Within HSE03, the (100) surface plane of Mo2 O6 W1 (space group P42/mnm, tetragonal) (7.4 Å film) is found to have a calculated band gap Eg of 0.0 eV.

The (100) surface of K2NaI3 (space group Immm) (9.5 Å film) was studied in GGA-PBEsol, where its calculated band gap Eg equals 3.4 eV.

O4 Rb2 Sn1 Sr1 (space group I-4, tetragonal) was studied in r²SCAN, where its average QTAIM atomic volume of Rb equals 27.7 Å3, its average QTAIM atomic volume of Sr equals 19.8 Å3, its average QTAIM atomic volume of Sn equals 14.8 Å3 and its average QTAIM atomic volume of O equals 20.7 Å3.

Within r²SCAN+U, Co1 Na4 O3 (space group Cc, monoclinic) is found to have a C44 of 21.0 GPa, a C55 of 24.2 GPa, a C66 of 23.5 GPa, a C15 of 10.5 GPa, a C25 of 1.0 GPa and a C35 of -2.3 GPa.

Within GGA-PBEsol, CoNi4 (space group I4/mmm) (on the lattice of RhNi4) is found to have a net spin moment of 0.9 μB per atom.

Within r²SCAN, melt-quenched amorphous SiZrAlBOxNy (Si:Zr:Al:B = 46:24:19:11, O:N = 76:24) (remark: a learned potential made the glass) is found to have an ε(0) of 9.022.

Within r²SCAN+rVV10, melt-quenched amorphous Al0.65Pb0.25Si0.1O1.425 (remark: a learned potential made the glass) is found to have a dens. of 4.70 g/cm³.

Within r²SCAN, La3 Rh4 Si2 (space group C2/m, monoclinic) is found to have a lanthanum 5d density of states at the Fermi energy per eV per lanthanum atom of 0.52, a lanthanum 4f density of states at the Fermi energy per eV per lanthanum atom of 0.061, a rhodium 4d density of states at the Fermi energy per eV per rhodium atom of 0.33 and a silicon 3p density of states at the Fermi energy per eV per silicon atom of 0.32.

Within r²SCAN+U, Al1 Fe1 In2 O6 (space group P-6m2, hexagonal) is found to have a maximum on-site magnetic moment of 3.81 Bohr magnetons, a magnetisation μ0M of 0.00 T and an energy advantage of parallel spin alignment over the best alternative arrangement of -206 meV per magnetic atom.

Within HSEsol, a V_Te[0] center in Au1 Ir2 Te4 (space group Fd-3m, cubic) (56-atom cell) is found to have a mean density of states in a window of roughly ±0.4 eV centred on EF of 0.296 states/eV per atom.

A15 Mo3Ir (+2% uniaxial strain along [111], other dimensions held) was studied in HSE (remark: without LO-TO splitting), where its highest optical phonon frequency at Γ equals 204 cm-1.

Within r²SCAN+U, La1 O15 Sr4 Ti5 (space group C2/m, monoclinic) is found to have a shear modulus of 114 GPa, a Young's modulus of 286 GPa, a Poisson's ratio of 0.25, a mass per unit volume of 5.35 g/cm³, a B of 190 GPa and a Ranganathan–Ostoja-Starzewski anisotropy index of 0.00.

Ag3Ga4 (space group C2/m) was studied in r²SCAN, where its unscreened intraband plasma energy equals 6.11 eV, its smallest principal Drude plasma energy ħω_p equals 5.78 eV, its lowest plasmon excitation energy equals 11.95 eV, its quasi-static Q_LSPR (−ε1/ε2) at 633 nm equals 0.70, its solar absorptance at zero transmittance equals 23 % and its visible light transmittance of a 10 nm film equals 13 %.

Within r²SCAN, La2OSeF2 (space group R-3m) is found to have a C11 of 170 GPa, a C12 of 78.8 GPa, a C13 of 55.3 GPa, a C33 of 161 GPa, a C44 of 45.1 GPa and a C14 of 6.3 GPa.

Cr1 Cu1 S4 V1 (space group Imma, orthorhombic) was studied in r²SCAN + SOC, where its m_orb(Cu) for M ∥ c equals 0.015 Bohr magnetons, its m_orb(V) for M ∥ c equals -0.024 Bohr magnetons, its orbital moment μL of Cu for b-axis magnetisation equals 0.014 Bohr magnetons and its orbital moment μL of V for b-axis magnetisation equals -0.027 Bohr magnetons.

Al1 Ir2 La2 (space group Cmce, orthorhombic) was studied in r²SCAN, where its minimum iridium–aluminum bond distance d_min equals 2.55 Å and its minimum lanthanum–iridium bond distance d_min equals 3.02 Å.

Within HSE, an O_i center in α-V2O5 (space group Pmmn, orthorhombic) (remark: further charges may be stable) is found to have a (0/2-) level relative to the valence band maximum of 2.92 eV and a (0/2-) level's depth below the conduction band minimum of 0.45 eV.

N3 Nb1 Ti1 Zr1 (space group I4mm, tetragonal) was studied in r²SCAN, where its calculated band gap Eg equals 0.0 eV.

Ge1 Pt1 Sc2 (space group Amm2, orthorhombic) was studied in r²SCAN, where its K0 equals 115 GPa.

Within r²SCAN, La2 Mn1 O2 Se2 (space group Cmc21, orthorhombic) is found to have a density-of-states mass of conduction electrons of 1.1 m₀, an effective conduction band density of states (300 K) of 2.9e+19 cm⁻³, an energy separation to the next conduction band of the same spin of 0.36 eV, a hole effective mass mh* of 3.5 m₀, a hole density-of-states effective mass of 4.8 m₀ and an effective density of states in the valence band at 300 K of 2.7e+20 cm⁻³.

Within r²SCAN, Ag1 Ga1 Zn2 (space group Imm2, orthorhombic) is found to have an occupation n_4p per Ga atom of 2.9 and a barycentre of the filled part of the Ga 4p band referenced to the Fermi energy of -4.23 eV.

A N_O center in Al2 Ca4 O11 Si2 (space group C2, monoclinic) (site 4c at 0.02 0.79 0.75) was studied in r²SCAN with HSE06 band edges, where its emission FWHM at 300 K for electron capture in charge state 0 equals 0.82 eV.

Within r²SCAN, Cu1 La2 Zn5 (space group Cmcm, orthorhombic) is found to have an occupation n_3d per Zn atom of 10 and a barycentre of the filled part of the Zn 3d band referenced to the Fermi energy of -7.32 eV.

Within r²SCAN, TlCuPO4 (space group C2/c) (at 600 K) is found to have a frequency ω at which the normalized cumulative κL reaches 50% of 71 cm-1 and a frequency ω at which the normalized cumulative κL reaches 90% of 417 cm-1.

Ga2S3 (space group Imm2) was studied in r²SCAN, where its powder SHG coefficient equals 14.8 pm/V, its largest second-harmonic generation d coefficient for all-parallel polarisations equals 22.1 pm/V and its Miller δ equals 0.165 pm/V.

Fe1 Ga1 Mn6 O2 (space group Fm-3m, cubic) (on the lattice of Mn6FeGaN2) was studied in GGA-PBEsol, where its mean nearest-neighbor separation equals 1.989 Å and its mean distance between the oxygen site and the 6 closest atoms equals 1.836 Å.

Ba1 Ca1 Cu1 Li1 O4 (space group Pmm2, orthorhombic) (2 + 2 superlattice) was studied in HSE, where its mass per unit volume equals 4.814 g/cm³, its mean nearest-neighbor separation equals 2.058 Å, its a-axis lattice constant equals 3.442 Å, its lattice parameter b equals 5.586 Å, its c-axis lattice parameter equals 11.19 Å and its mean Ca–neighbor distance (8 nearest neighbors) equals 2.566 Å.

Within r²SCAN, Ba2 In3 Sn2 (space group C2/m, monoclinic) is found to have a Drude plasma frequency of 3.19 eV, a Fermi-surface rms average of vF of 6.11 ×10⁵ m/s, a product of resistivity and mean free path of 31.3 ×10⁻¹⁶ Ω m², an ωp,min of 1.87 eV, an ωp,max of 3.84 eV and a resistivity–mean free path product along the best axis of 23.5 ×10⁻¹⁶ Ω m².

a-Fe0.63Si0.18B0.19 was studied in r²SCAN (remark: a learned potential made the glass), where its mass density ρm equals 6.668 g/cm³, its mean number of nearest neighbours equals 11.775, its mean bond length equals 2.457 Å and its formation energy per atom (E_form) equals -0.056 eV/atom.

Within r²SCAN, Ti2Ta2C3 (space group C2/m) is found to have a cell volume per atom of 12 Å3/atom.

Within r²SCAN + SOC, conduction electrons in Mg1 Sn1 Tm1 (space group I4/mmm, tetragonal) (remark: The undoped crystal's own electrons and holes change the coefficient by 10 μV/K or more up to 10²¹ per cm³ at 300 K, up to 10²¹ at 600 K and up to 10²¹ at 900 K, and the second set's often at heavier doping and lower temperature too. Those values, of which some even have their sign reversed, hang on the overlap, and on giving electrons and holes the same relaxation time. r2SCAN can close a real gap. In the DFT code and without spin-orbit coupling, HSE06 gives these bands no gap) is found to have a thermopower at 600 K for a doping level of 1e+18 cm⁻³ of 4 uV/K, a thermopower at 600 K for a doping level of 1e+19 cm⁻³ of 4 uV/K, a thermopower at 600 K for a doping level of 1e+20 cm⁻³ of 4 uV/K and a thermopower at 600 K for a doping level of 1e+21 cm⁻³ of -2 uV/K.

A F_S center in Al1 La3 Mg1 S7 (space group P63, hexagonal) (site 6c at 0.1 0.58 0.27) was studied in HSE, where its (1+/1-) level relative to the valence band maximum equals 3.02 eV and its (1+/1-) level's depth below the conduction band minimum equals 0.35 eV.